DFT results

crystal; symmetry; system; functional; redness a*; yellowness b*; chroma C*; share of sunlight that a flat surface absorbs [%]; transmittance of daylight through a film 10 nm thick [%]; width of the hyperbolic range of photon energy [eV]
Ca3NdTbTe3Se2; R3m, no. 160; wavelength: 633, thickness: 10; DFT (r2SCAN); 4; -15; 15; 65; 90; 0.65